Within r²SCAN, Ba2Ir5B4 (#69) is found to have an elastic stiffness C44 of 92.0 GPa, an elastic stiffness C55 of 90.3 GPa and an elastic stiffness C66 of 88.5 GPa.
Within r²SCAN+U, Ni3(SeO3)3·H2O (#2) is found to have an elastic stiffness C11 of 121 GPa, an elastic stiffness C12 of 28.3 GPa, an elastic stiffness C13 of 29.2 GPa, an elastic stiffness C22 of 70.4 GPa, an elastic stiffness C23 of 30.3 GPa and an elastic stiffness C33 of 80.6 GPa.
Ag3(CO3)2 (P-1) was studied in r²SCAN+rVV10, where its elastic stiffness C45 equals 10.8 GPa, its elastic stiffness C46 equals 1.8 GPa and its elastic stiffness C56 equals -0.1 GPa.
Within r²SCAN, LiBaBS3 (#14) is found to have an elastic stiffness C11 of 50.3 GPa, an elastic stiffness C12 of 25.0 GPa, an elastic stiffness C13 of 23.3 GPa, an elastic stiffness C22 of 69.5 GPa, an elastic stiffness C23 of 30.3 GPa and an elastic stiffness C33 of 68.6 GPa.
Within r²SCAN, Cd3(BO3)2 (Pnnm) is found to have an elastic stiffness C11 of 216 GPa, an elastic stiffness C12 of 102 GPa, an elastic stiffness C13 of 98.5 GPa, an elastic stiffness C22 of 181 GPa, an elastic stiffness C23 of 78.2 GPa and an elastic stiffness C33 of 202 GPa.
Within r²SCAN, Ca5Ti2N6 (#2) is found to have an elastic stiffness C11 of 204 GPa, an elastic stiffness C12 of 59.7 GPa, an elastic stiffness C13 of 47.9 GPa, an elastic stiffness C22 of 183 GPa, an elastic stiffness C23 of 63.2 GPa and an elastic stiffness C33 of 149 GPa.
Within r²SCAN, Zr3AgO (#63) is found to have an elastic stiffness C11 of 248 GPa, an elastic stiffness C12 of 104 GPa, an elastic stiffness C13 of 94.2 GPa, an elastic stiffness C22 of 205 GPa, an elastic stiffness C23 of 99.7 GPa and an elastic stiffness C33 of 240 GPa.
Within r²SCAN+rVV10, C4H12AlF5N10 (Fdd2) is found to have an elastic stiffness C44 of 10.4 GPa, an elastic stiffness C55 of 15.3 GPa and an elastic stiffness C66 of 10.7 GPa.